Calculations on InGe2Br4F3 (P-6m2) with rev-vdW-DF2 yield a volume of the conventional unit cell of 257.8 Å³, a number of atoms in the cell of 10 and a volume per atom of 25.78 Å³.
Calculations on La32SbN31 (Pm-3m) with r2SCAN yield a volume of the conventional unit cell (Z = 1) of 1226 Å³.
Calculations on tetragonal CuHfNb (P4/nmm, tetragonal) with HSE06 yield a volume of the conventional unit cell of 104.3 Å³ and a number of formula units Z of 2.
With r²SCAN+rVV10, we obtain for Na3AsS3 (Pm-3m) a volume of the conventional unit cell (7 atoms) of 153.2 Å³.
Calculations on hexagonal Ge3V5 (P63/mcm, hexagonal) with r2SCAN (remark: doubtful) yield a volume of the conventional unit cell of 225.9 Å³, a number of atoms in the cell of 16 and a volume per atom of 14.12 Å³.
Calculations on La3O4 (R-3m) with r2SCAN yield a volume of the conventional unit cell (hexagonal axes) of 354.1 Å³ and a number of atoms in the cell of 21.
Calculations on orthorhombic BaCl4Pd (Pbcn, orthorhombic) with r²SCAN+D3(BJ) yield a volume of the conventional unit cell of 641.7 Å³, a number of formula units Z of 4 and a volume per atom of 26.74 Å³.
Calculations on tetragonal Os2ScSi2 (I4/mmm, tetragonal) with r2SCAN yield a volume of the conventional unit cell of 158.6 Å³, a number of atoms in the cell of 10 and a volume per atom of 15.86 Å³.